Simulation summary

Within DFT (r2SCAN), triclinic La4O12Ti3 in #2 is found to have a unit cell volume of 969.0 Å³ and a number of atoms in the cell of 76.
Within DFT (r2SCAN), tetragonal Al2N4ScY in #123 is found to have a unit cell volume of 88.73 Å³, a number of formula units Z of 1 and a volume per atom of 11.09 Å³.